Crystal; Symmetry; Theory; Result
IrS₂; C2/m; r²SCAN; "conventional cell volume 299.7 Å³; number of formula units Z 6"
K₂NiTe₄; I4/m; r2SCAN+rVV10; "conventional cell volume 487.2 Å³; number of atoms in the cell 14; volume per atom 34.80 Å³"
KBiSe2; P4/mbm; GGA-PBEsol; "conventional cell volume 221.4 Å³; number of atoms in the cell 8"
Ca₄PdIn; C2/c; r²SCAN; conventional cell volume (24 atoms) 731.5 Å³
AlB5N4P2; Cm; PBE+D3(BJ); conventional cell volume (24 atoms) 293.4 Å³
RbLuSe2; R-3m; r2SCAN+rVV10; "conventional cell volume (hexagonal axes) 346.4 Å³; number of formula units Z 3"
Ca₂MoAgO₆; C2/m; r²SCAN; conventional cell volume (20 atoms) 260.5 Å³
NiAuSn; I4/mmm; LDA; "conventional cell volume 198.7 Å³; number of formula units Z 4; volume per atom 16.56 Å³"
Ni4GeSi3; Pm; PET-OMat-S (machine-learned potential); "conventional cell volume 99.96 Å³; number of atoms in the cell 8"
Ni₈Rh₃Pd₂H₅; C2/m; r²SCAN; "conventional cell volume 340.9 Å³; number of atoms in the cell 36; volume per atom 9.470 Å³"
AlRh₂NiC; P4/mmm; HSE; conventional cell volume (5 atoms) 59.47 Å³
Ca₂Ni₃P₄; P4̄m2; PET-OMat-S (machine-learned potential); "conventional cell volume 139.5 Å³; number of formula units Z 1; volume per atom 15.50 Å³"
IrCoAl₂; Fm3̄m; GGA-PBEsol; "conventional cell volume 200.0 Å³; number of atoms in the cell 16"
bcc Fe; Im3̄m; r2SCAN+rVV10; "conventional cell volume (2 atoms) 23.32 Å³; volume per atom 11.66 Å³"
Sr4RhSb; C2/c; r²SCAN; "conventional cell volume 872.9 Å³; number of formula units Z 4"
Cr3PdB3; Cmcm; r²SCAN; "conventional cell volume 281.4 Å³; number of formula units Z 4"